Simulation summary

Task: estimate the r2SCAN+rVV10 result for Rb2Be2O3 in R-3c, #167.
Answer: crystallographic density D_x 3.65 g/cm3, energy relative to competing phases 29 meV per atom and cohesive energy E_c 4.86 eV/atom

Task: estimate the SCAN result for CsAu3Te2 in P-3m1, #164 (on the lattice of CsAu3Se2).
Answer: theoretical lowest direct bandgap 1.839 eV